Bi4Te5Se in C2/m / r²SCAN+rVV10 / ⟨V_Bader⟩(Bi) 26.8 Å³ / ⟨V_Bader⟩(Te) 42.4 Å³ / ⟨V_Bader⟩(Se) 30.9 Å³